## Sr3Ca2Al9 (R-3m)
r2SCAN results
hull distance: 15 meV/atom
energy of cohesion: 3.30 eV atom⁻¹
density of states at the Fermi energy: 0.38 per eV per atom
γ_band: 12.5 mJ/(mol K²)
density: 2.89 g cm⁻³

## Pr3Ni2Ga2 (#57)
r2SCAN results
hull distance: 7 meV/atom
density of states at the Fermi energy: 0.64 per eV per atom
γ_band: 10.57 mJ/(mol K²)
density: 7.40 g cm⁻³

## W2CrRh9 (#123)
r2SCAN results
hull distance: 15 meV/atom
energy of cohesion: 5.92 eV atom⁻¹
density of states at the Fermi energy: 0.72 per eV per atom
γ_band: 20.4 mJ/(mol K²)
density: 13.33 g cm⁻³
heat of formation with spin-orbit effects included: -0.217 eV atom⁻¹

## UOCl (R-3m)
r2SCAN+rVV10 results
hull distance: 58 meV/atom
energy of cohesion: 6.30 eV atom⁻¹
density of states at the Fermi energy: 0.05 per eV per atom
γ_band: 0.33 mJ/(mol K²)
density: 7.69 g cm⁻³
heat of formation with spin-orbit effects included: -2.940 eV atom⁻¹
measured: UOCl (P4/nmm): formation enthalpy = -833.9 kJ/mol (298.15 K, solution calorimetry); UOCl (tetragonal, P4/nmm): density = 8.78 g/cm³